Computed values

r2SCAN+U run on Ba2 Ce1 O6 Sb1 [C2/m, #12], 300 K finished: cubic anharmonic force as a percentage of the harmonic force at classical thermal displacements = 14, percentage contribution of four-phonon processes to the scattering of heat-carrying phonons = 21, percentage of lattice thermal conductivity from wave-like tunnelling = 18
DFT-r2SCAN run on B1 Ir1 Y1 [P-6m2, #187] finished: ρλ along the worst axis = 11.8 ×10⁻¹⁶ Ω m²
DFT-HSE06 run on F3 Ge1 K1 [P2₁/m, #11] finished: formation energy from the elements = -2.54 eV per atom
r2SCAN and r2SCAN+rVV10 run on WOBr₄ (tungsten oxytetrabromide) [I4, #79] (remark: signs depend on the cell's orientation) finished: ionic contribution to the Pockels coefficient r33 = 15.2 pm/V, ionic contribution to the Pockels coefficient r13 = 1.85 pm/V, ionic contribution to the Pockels coefficient r51 = 1.05 pm/V, ionic contribution to the Pockels coefficient r41 = 0.51 pm/V
r2SCAN+U run on Bi2 Fe1 O6 Ti1 [P2₁/c, #14] finished: average QTAIM atomic volume of Bi = 16.5 Å^3, average QTAIM atomic volume of Fe = 9.4 Å^3, average QTAIM atomic volume of Ti = 6.8 Å^3, average QTAIM atomic volume of O = 12.4 Å^3
DFT-r2SCAN run on Ni1 Pt6 Rh1 [P4/mmm, #123] finished: volume = 14.7 Å^3/atom
DFT-PBEsol run on B1 Ir2 La1 Zn2 [P4/mmm, #123] finished: wavenumber of the lowest-lying optical phonon at the Brillouin zone centre (negative if imaginary) = 36.27 cm-1, phonon contribution to the basal-plane electrical resistivity at 300 K = 26.63 micro-ohm cm, c-axis electron-phonon resistivity at 300 K = 20.85 micro-ohm cm, total EPC strength λ = 0.150, electron mean free path λ (300 K) = 14.33 nm
r2SCAN+rVV10 run on Au2 Co1 Te5 [P2₁/m, #11] finished: formation energy from the elements = -0.08 eV per atom
DFT-r2SCAN run on Ce1 K2 N4 Np1 [P2/m, #10], Np-237 Moessbauer spectrometry finished: chemical isomer shift of neptunium with respect to NpAl₂ = -44 mm/s
DFT-r2SCAN run on Al1 O4 W1 [C2/m, #12], Al 2p core-level photoemission, reference: aluminium, in space group 225 finished: core-electron binding energy (CEBE) measured from the VB top = 73.15 eV, chemical shift of the core level = 0.45 eV, initial-state component of the XPS chemical shift = -1.50 eV, core-hole screening contribution to the binding energy shift = 1.95 eV
r2SCAN with HSE06 band edges run on Ge1 O4 Ti1 [Cmmm, #65], Ge self-interstitial (Geᵢ), optimal growth conditions for forming the defect (remark: further charges may be stable) finished: formation energy at the VBM for charge state +4 = -7.17 eV, formation energy at the VBM for charge state +3 = -4.77 eV
r2SCAN with HSE06 band edges run on O8 Sr1 Te3 [P4₂/m, #84], Cl substitutional on O (Cl_O), Wyckoff position 8k (0.19, 0.59, 0.19) finished: ε(+1/-1) − E_v = 2.58 eV, E_c − ε(+1/-1) = 1.15 eV
DFT-HSE06 run on Cu2 F6 Ge1 [P4₂/mnm, #136] finished: electronic contribution to the dielectric constant = 2.50, optical index n = 1.58, birefringence = 0.011, reflectance R (hν < E_g) = 0.051, optical polarizability = 8.89 Å³ per formula unit
GAM run on Ge1 O4 Si1 [Cmmm, #65], biaxial ε_∥ = +1%, (001) plane finished: calculated minimum direct energy gap = 2.755 eV
DFT-PBEsol run on Bi₂Te₃ (bismuth telluride) [I4₁md, #109] finished: ρ = 7.378 g/cm³, average nearest-neighbor distance = 2.981 Å, lattice parameter a = 7.420 Å, length of lattice vector c = 13.09 Å, mean bond length between the Bi site and its 4 nearest neighbours = 3.054 Å; vs lab value: Bi2Te3 (rhombohedral, R-3m): density = 7.85 g/cm³
r2SCAN+rVV10 shifted to the HSE06 gap run on Cs1 Hf1 K1 Se3 [C2/c, #15] finished: zero-frequency electronic refractive index = 2.18, electronic contribution to the dielectric constant = 4.74, refractive index n (λ = 589 nm) = 2.34, optical birefringence (λ → ∞) = 0.200, double refraction for 589 nm light = 0.305, Abbe number = 7.7